Calculated properties

| Crystal | Space group | Theory | Remark | Result |
|---|---|---|---|---|
| aluminum niobium nitride Al3Nb3N8 | P-6 | SevenNet-l3i5 (machine-learned potential) | - | conventional cell volume 201.1 Å³; number of formula units Z 1 |
| FeRu2(CO)6Cl6·8H2O | P-1 | r2SCAN+U+rVV10 | - | cell volume 566.1 Å³; number of atoms in the cell 45 |
| germanium nitride | P31c | DFT-HSE06 | - | unit cell volume (Z = 4) 346.4 Å³ |
| Ir-Pt-Al compound Ir4PtAl5 | P4/mmm | DFT-r2SCAN | - | volume of the unit cell 136.6 Å³; number of formula units Z 1; volume per atom 13.66 Å³ |
| magnesium titanium nitride MgTiN2 | I-42d | DFT-r2SCAN | - | unit cell volume 199.7 Å³; number of formula units Z 4 |
| Cd4 Mg1 S2 Se3 | R3m | PBEsol+D3 | - | unit cell volume (hexagonal axes) 781.9 Å³; number of formula units Z 3 |
| Ba-In compound BaIn2 | P6/mmm | PET-OMat-S (machine-learned potential) | - | unit cell volume 110.2 Å³; number of atoms in the cell 3 |
| PdSeS | P21/c | DFT-PBEsol | - | cell volume (12 atoms) 236.3 Å³ |
| Ag5 Cl4 H1 | I4/mmm | PET-MAD-S 1.6 (machine-learned potential) | - | unit cell volume (Z = 2) 387.8 Å³ |
| aluminum thiophosphate | I-4 | r2SCAN+rVV10 | - | cell volume V (12 atoms) 265.2 Å³; volume per atom 22.10 Å³ |
| ScHfIrPd | F-43m | DFT-PBEsol | - | unit cell volume (Z = 4) 273.3 Å³; volume per atom 17.08 Å³ |
| Ba2 S1 Te1 | P4/mmm | DFT-HSE06 | - | cell volume (4 atoms) 154.4 Å³ |
| calcium cadmium hydride Ca2CdH6 | I4/mmm | DFT-r2SCAN | - | volume of the unit cell 205.0 Å³; number of formula units Z 2 |
| strontium palladium germanide Sr2PdGe2 | C2/m | SevenNet-l3i5 (machine-learned potential) | - | cell volume V (20 atoms) 532.5 Å³; volume per atom 26.62 Å³ |
| YNbO4 | P2/c | DFT-r2SCAN | - | unit cell volume (Z = 2) 146.6 Å³ |
| As1 Ge1 Th2 | R-3m | DFT-r2SCAN | - | unit cell volume (hexagonal axes) 333.7 Å³; number of atoms in the cell 12 |
| Pt-Ni-Ti-Al compound Pt2Ni3TiAl6 | Amm2 | SevenNet-0 (machine-learned potential) | doubtful: it relaxed to a cell whose proportions differ from the given one's by over 8% | conventional cell volume 327.3 Å³; number of atoms in the cell 24 |
| Al2 As1 In2 Sb3 | P1 | DFT-PBEsol | - | unit cell volume (8 atoms) 240.2 Å³ |
| barium strontium rhodium oxide Ba2SrRhO6 | C2/m | DFT-r2SCAN | - | cell volume V 310.8 Å³; number of atoms in the cell 20 |
| strontium hexafluorotitanate | P2/c | DFT-r2SCAN | - | unit cell volume (Z = 2) 224.0 Å³; volume per atom 14.00 Å³ |
| TiIr8 | I4/mmm | DFT-PBEsol | - | volume of the unit cell (18 atoms) 254.0 Å³; volume per atom 14.11 Å³ |
| Au-Zr-Ga compound Au2ZrGa | I4/mmm | DFT-r2SCAN | - | volume of the conventional unit cell (Z = 2) 145.4 Å³ |
| Bi3Te2S | P-3m1 | r2SCAN+rVV10 | - | unit cell volume 388.2 Å³; number of formula units Z 2 |
| gallium sulfide Ga6S7 | P-3m1 | DFT-r2SCAN | - | unit cell volume (26 atoms) 572.0 Å³ |